First-principles data

[r2SCAN] Zr3SnO8 (space group P-43m), at 600 K: median phonon MFP for thermal transport = 1.5 nm, median phonon group velocity (heat-carrying modes) = 3.0 km s⁻¹, κ-weighted median phonon relaxation time = 0.60 ps
[r2SCAN+U] Sr₂MnHfO₆ (space group C2/m), T = 300 K: median phonon MFP for thermal transport = 4.1 nm, median phonon group velocity (heat-carrying modes) = 2.7 km s⁻¹, κ-weighted median phonon relaxation time = 1.9 ps
[r2SCAN] Dy₃Au₃Sb₄ (space group I-43d), T = 300 K: median phonon MFP for thermal transport = 38 nm, median phonon group velocity (heat-carrying modes) = 1.8 km s⁻¹, κ-weighted median phonon relaxation time = 23 ps
[r2SCAN+rVV10] Ba₆Te₂Se₃S (space group C2/m), T = 300 K: median phonon MFP for thermal transport = 33 nm, median phonon group velocity (heat-carrying modes) = 1.7 km s⁻¹, κ-weighted median phonon relaxation time = 17 ps